Simulation summary

Ti$_{5}$Sb$_{3}$N (P6$_{3}$/mcm)
functional: r2SCAN
shortest Ti–N distance: 2.15 Å
shortest Ti–Sb distance: 2.77 Å
shortest Ti–Ti distance: 2.77 Å

Bi2Te3-type In2Te3 (R-3m), +4.5% uniaxial strain along [11-20]
functional: r²SCAN+D3(BJ)
density of states N(E) averaged over approximately E$_{F}$ ± 0.2 eV: 0.239 states/eV per atom
strain energy: 10.47 meV/atom
σ$_{uniaxial}$ (tensile > 0): 2.262 GPa

Mg$_{4}$In$_{2}$N (110) surface (I4$_{1}$/amd), 4.6 Å film
functional: HISS
density of states N(E) averaged over approximately E$_{F}$ ± 0.2 eV: 0.220 states/eV per atom

CaCuV$_{2}$O$_{7}$ (P2/c)
functional: r2SCAN
bulk-to-shear modulus ratio: 2.71
longitudinal speed of sound: 5.88 km/s
shear wave velocity: 2.92 km/s
Debye sound velocity v$_{D}$: 3.28 km/s
T$_{Debye}$: 408 K
minimum phonon thermal conductivity: 1.1 W/(m K)

UVP (Pnma)
functional: r2SCAN
absolute value of the spin moment μ$_{S}$ at the U site (SOC included): 0.93 μB
total spin magnetic moment with spin-orbit coupling: 1.18 μB per formula unit

CSi$_{3}$ (P-4m2)
functional: SevenNet-0 (machine-learned potential)
remark: doubtful: it relaxed to a cell whose proportions differ from the given one's by over 8%
average volume per atom: 14.6 A^3/atom

K$_{2}$Ra$_{2}$BaO$_{4}$ (R-3m)
functional: HSEsol
calculated E$_{gap}$: 3.30 eV

Heusler Ru$_{2}$NbGa (Fm-3m)
functional: r2SCAN
elastic constant C$_{11}$: 413 GPa
elastic constant C$_{12}$: 171 GPa
elastic constant C$_{44}$: 126 GPa

conichalcite (calcium copper arsenate hydroxide), at 300 K
functional: r2SCAN
cubic anharmonicity of the forces at classical thermal amplitudes as a percentage of the harmonic term: 18
four-phonon percentage of the total scattering rate of heat-carrying phonons: 8
percentage contribution of tunneling to thermal conductivity: 17

AgAuNb$_{2}$S$_{4}$ (P-3m1)
functional: r2SCAN
N(E$_{F}$): 0.064 per eV per atom

Cu$_{2}$SiTe$_{3}$ (Cc), Al substitutional on Si (Al$_{\mathrm{Si}}$), in the growth that favours it most
functional: r²SCAN+rVV10 with HSE06 band edges
defect formation energy at mid-gap: -0.20 eV

alpha-lead monoxide (P4/nmm)
functional: r²SCAN+rVV10 and r²SCAN
α$_{e}$: 0.900
e⁻ polaron binding energy: 50 meV
electron polaron effective mass: 0.39 mₑ
hole Fröhlich parameter α$_{h}$: 3.06
polaronic binding energy of a hole: 174 meV
effective LO phonon energy ħω_LO: 54 meV

CrPSeS$_{3}$ (C2/m)
functional: r²SCAN+rVV10
AFM ordering temperature (T$_{N}$): 61 K
magnetic transition temperature (MFA): 143 K
Curie–Weiss θ: 142 K
magnon band width: 52 meV

Cu$_{2}$MoSe$_{4}$ (I-42m), n-type carriers
functional: HSE06+SOC
S (300 K, doping 1e+18 cm⁻³): -616 uV/K
S (300 K, doping 1e+19 cm⁻³): -419 uV/K
S (300 K, doping 1e+20 cm⁻³): -234 uV/K
S (300 K, doping 1e+21 cm⁻³): -89 uV/K

Ti3SnO8 (Immm), electrons
functional: HSE06+SOC
largest ratio of power factor to scattering time at 300 K with a thermopower of at least 100 μV/K in magnitude: 10 ×10¹⁰ W/(m K² s)

WMoSSe$_{3}$ (Pmn2$_{1}$)
functional: r²SCAN+rVV10
remark: without LO-TO splitting
top zone-centre optical mode: 403 1/cm